First-principles data

r2SCAN+rVV10 run on Ba3Ag4As4 (Immm) finished: unit cell volume = 537.0 Å³, number of formula units Z = 2, volume per atom = 24.41 Å³
BEEF-vdW run on AlB3NP3 (Pm) finished: unit cell volume = 96.50 Å³, number of atoms in the cell = 8
r2SCAN run on TaSiSe (P4/nmm) finished: unit cell volume (6 atoms) = 114.4 Å³
r2SCAN+rVV10 run on MgScAlO4 (R3m) finished: unit cell volume (hexagonal axes) = 224.5 Å³, number of atoms in the cell = 21, volume per atom = 10.69 Å³
r2SCAN run on Y8HfN11 (P4mm) finished: unit cell volume (Z = 1) = 296.2 Å³
rVV10 run on In2N (R-3m) finished: unit cell volume (hexagonal axes) = 334.1 Å³, number of formula units Z = 6, volume per atom = 18.56 Å³
MACE-MPA-0 (machine-learned potential) run on Gd3ScO (Pm-3m) (remark: not the ground state) finished: unit cell volume = 119.0 Å³, number of atoms in the cell = 5
PBEsol run on ordered Ge0.75Si0.25 (P-4m2) finished: unit cell volume = 88.73 Å³, number of atoms in the cell = 4, volume per atom = 22.18 Å³
r2SCAN run on ordered CsK0.5Rb0.5S (P-4m2) finished: unit cell volume = 247.9 Å³, number of atoms in the cell = 6
PBEsol run on Ta2Au3 (I4/mmm) finished: unit cell volume = 169.9 Å³, number of atoms in the cell = 10, volume per atom = 16.99 Å³
r2SCAN run on HfCo8 (I4/mmm) finished: unit cell volume (Z = 2) = 211.9 Å³, volume per atom = 11.77 Å³
r2SCAN+rVV10 run on Ag18Bi5RuSe18 (P1) finished: unit cell volume = 969.4 Å³, number of formula units Z = 1, volume per atom = 23.08 Å³
r2SCAN+rVV10 run on cubic lanthanum aluminate (Pm-3m) finished: unit cell volume (Z = 1) = 53.90 Å³
r2SCAN run on CaZn2In2 (I4/mmm) finished: unit cell volume (10 atoms) = 223.0 Å³, volume per atom = 22.30 Å³
r2SCAN run on Ca7Sb3O2 (I4/mmm) finished: unit cell volume = 581.6 Å³, number of atoms in the cell = 24
PBEsol run on ordered Mg2Hf0.5Ti0.5O4 (P-1) finished: unit cell volume (14 atoms) = 169.7 Å³, volume per atom = 12.12 Å³
PET-OMat-S (machine-learned potential) run on AgCrSSe (R3m) finished: unit cell volume (hexagonal axes, 12 atoms) = 225.3 Å³
r2SCAN run on Ru3CoCu6Al2 (Cm) (remark: doubtful) finished: unit cell volume (Z = 2) = 297.9 Å³
mBEEF run on ordered Mg0.75Zn0.25Se (R-3m) finished: unit cell volume (hexagonal axes) = 479.9 Å³, number of atoms in the cell = 24
r2SCAN run on KLiS (P-6m2) finished: unit cell volume (3 atoms) = 68.74 Å³
r2SCAN+rVV10 run on As2O2S (Pc) finished: unit cell volume (60 atoms) = 1278 Å³
PBEsol run on ε-FeSi-type nickel monosilicide finished: unit cell volume (8 atoms) = 89.20 Å³
PBE run on Pb2ScTaO6 (Pmm2) finished: unit cell volume = 141.9 Å³, number of atoms in the cell = 10
r2SCAN run on HfTi2Al2N2 (P-3m1) finished: unit cell volume (7 atoms) = 93.24 Å³
r2SCAN run on KNaZn2P2 (P-3m1) finished: unit cell volume = 131.0 Å³, number of atoms in the cell = 6
r2SCAN+D4 run on pyrite-type silica finished: unit cell volume = 87.19 Å³, number of formula units Z = 4
HSE06 run on Tl2CdO2 (P-3m1) finished: unit cell volume (5 atoms) = 97.10 Å³, volume per atom = 19.42 Å³
PBE run on ScCdAlO4 (R3m) finished: unit cell volume (hexagonal axes, Z = 3) = 254.4 Å³
PET-OMat-S (machine-learned potential) run on Cs2SnBrCl3I2 (Amm2) finished: unit cell volume (Z = 4) = 1483 Å³
r2SCAN run on Pt2Be (I4/mmm) finished: unit cell volume (Z = 2) = 76.02 Å³
HISS run on Ca4Ir2InGaN2 (I4/mmm) finished: unit cell volume = 389.2 Å³, number of formula units Z = 2
LDA run on ordered Mg0.5Zn0.5S0.75Se0.25 (P3m1) finished: unit cell volume = 168.7 Å³, number of atoms in the cell = 8